Computed values

LDA gives TaCoRh in C2/m a unit cell volume of 159.2 Å³, a number of formula units Z of 4 and a volume per atom of 13.27 Å³.